Simulation summary

| crystal | space group | experiment | theory | remark | result |
|---|---|---|---|---|---|
| ZrAg4S4 | #121 | - | r2SCAN | - | optical permittivity ε_opt 6.30; ionic dielectric constant 2.57; refraction index 2.51; birefringence 0.094; sub-bandgap reflectance 0.185; electronic polarisability 31.8 Å³ per formula unit |
| LaAs2P3 | P21/m | - | HSE06 | - | optical permittivity ε_opt 13.0; refraction index 3.60; birefringence 0.143; sub-bandgap reflectance 0.320; electronic polarisability 25.7 Å³ per formula unit |
| W2Bi3SbO12 | #1 | - | r2SCAN | - | optical permittivity ε_opt 5.65; ionic dielectric constant 46.4; refraction index 2.38; birefringence 0.074; sub-bandgap reflectance 0.166; electronic polarisability 36.3 Å³ per formula unit |
| Sr2PtN2 | I4/mmm | - | r2SCAN and HSE06 | - | optical permittivity ε_opt 7.20; ionic dielectric constant 9.79; refraction index 2.68; birefringence 0.798; sub-bandgap reflectance 0.209; electronic polarisability 15.3 Å³ per formula unit |
| smirnite (Bi2O5Te) | - | refractive index = 2.46 (smirnite, at 589 nm, greatest principal value) | r2SCAN and r2SCAN+rVV10 | - | optical permittivity ε_opt 5.16; ionic dielectric constant 26.2; refraction index 2.27; birefringence 0.065; sub-bandgap reflectance 0.151; electronic polarisability 18.1 Å³ per formula unit |
| CuZnGaSe3 | Cm | - | r2SCAN | - | optical permittivity ε_opt 8.58; ionic dielectric constant 2.71; refraction index 2.93; birefringence 0.039; sub-bandgap reflectance 0.241; electronic polarisability 22.7 Å³ per formula unit |
| wurtzite-stannite Cu2HgGeS4 | Pmn21 | - | r2SCAN | - | optical permittivity ε_opt 9.74; ionic dielectric constant 4.37; refraction index 3.12; birefringence 0.111; sub-bandgap reflectance 0.265; electronic polarisability 28.3 Å³ per formula unit |
| V2O5 | #63 | V2O5 (Pmmn): electronic permittivity = 4, refractive index = 2.42 | r2SCAN and r2SCAN+rVV10 | - | optical permittivity ε_opt 4.33; ionic dielectric constant 8.07; refraction index 2.08; birefringence 0.561; sub-bandgap reflectance 0.123; electronic polarisability 12.3 Å³ per formula unit |
| NdS2 | P21/c | - | HSE06 | - | optical permittivity ε_opt 7.54; refraction index 2.75; birefringence 0.279; sub-bandgap reflectance 0.217; electronic polarisability 10.9 Å³ per formula unit |
| KPrGeSe4 | P21 | - | r2SCAN and r2SCAN+rVV10 | - | optical permittivity ε_opt 5.40; ionic dielectric constant 4.79; refraction index 2.32; birefringence 0.341; sub-bandgap reflectance 0.159; electronic polarisability 29.0 Å³ per formula unit |
| CrMgP2O7 | #5 | - | HSE06 | - | optical permittivity ε_opt 2.81; refraction index 1.68; birefringence 0.015; sub-bandgap reflectance 0.064; electronic polarisability 10.9 Å³ per formula unit |
| CaTi4P6O24 | #148 | - | HSE06 | - | optical permittivity ε_opt 3.26; refraction index 1.81; birefringence 0.003; sub-bandgap reflectance 0.082; electronic polarisability 46.1 Å³ per formula unit |
| GaInSeS | #164 | - | HSE06 | - | optical permittivity ε_opt 6.32; refraction index 2.51; birefringence 0.261; sub-bandgap reflectance 0.186; electronic polarisability 15.6 Å³ per formula unit |
| KCN3 | #1 | - | HSE06 | - | optical permittivity ε_opt 2.31; frequency of the lowest Γ-point optical mode 55 cm^-1; maximum zone-center phonon frequency with LO-TO splitting 2269 cm^-1 |
| aluminate sodalite Al6Cd4O12S | - | - | HSE06 | - | optical permittivity ε_opt 2.94; refraction index 1.72; birefringence 0.000; sub-bandgap reflectance 0.069; electronic polarisability 32.4 Å³ per formula unit |
| SrNb2V2O11 | R-3m | - | r2SCAN | has imaginary modes | optical permittivity ε_opt 4.51; refraction index 2.12; birefringence 0.155; sub-bandgap reflectance 0.129; electronic polarisability 30.9 Å³ per formula unit; maximum polar-mode LO frequency ωLO 1029 cm^-1 |